Simulation summary

crystal & space group & case & method & result \\
\hline
CuCoTe2 & P-3m1 & - & r2SCAN meta-GGA & calculated bandgap 0.00 eV \\
RhSbSc & F-43m, No. 216 & - & r2SCAN meta-GGA & superconducting pairing gap 0.15 meV; London penetration depth λ_L 54 nm; superconducting coherence length 410 nm; renormalized Sommerfeld coefficient γ_0(1 + λ_ep) 9.1 mJ/(K² mol of formula units); total density of states at E_F (spin up + spin down) 0.87 per eV per atom; Drude plasma energy 4.4 eV \\
Gd2Li6N6U & P-31m, No. 162 & - & r2SCAN meta-GGA & K_0 118 GPa \\
GdMnNiCu3 & Amm2 & (001) surface & r2SCAN meta-GGA & surface energy γ 1.52 J/m^2 \\